Crystal & Symmetry & Theory & Result \\
\hline
monoclinic KSrN$_{4}$ (potassium strontium nitride) & C2/m, no. 12 & r²SCAN+rVV10 & ω$_{p}$,a 1.74 eV; plasma frequency ω$_{p}$ along b 1.53 eV; ω$_{p}$,c 1.05 eV; highest Drude plasma frequency along any direction 1.85 eV \\
rhombohedral Th$_{2}$Zn$_{2}$Te (thorium zinc telluride) & R-3m, no. 166 & r²SCAN+rVV10 & ω$_{p}$,a 1.73 eV; plasma frequency ω$_{p}$ along b 1.73 eV; ω$_{p}$,c 2.10 eV; highest Drude plasma frequency along any direction 2.10 eV \\
3R-NbS$_{2}$ & R3m, no. 160 & r²SCAN & ω$_{p}$,a 3.49 eV; plasma frequency ω$_{p}$ along b 3.49 eV; ω$_{p}$,c 0.56 eV \\